{"compound": "RbLi2BO3", "space_group": "Pnma", "method": "r2SCAN+rVV10", "shear modulus μ [GPa]": 28, "Young's modulus (Y) [GPa]": 72}